{"formula": "WTe2O7", "sg": "Pmn21", "xc": "r2SCAN+D4", "unit cell volume [Å³]": 314.6, "number of formula units Z": 2, "volume per atom [Å³]": 15.73}
{"formula": "Li2CrTe2", "sg": "P-4m2", "xc": "DFT (PBE)", "unit cell volume [Å³]": 132.2, "number of atoms in the cell": 5}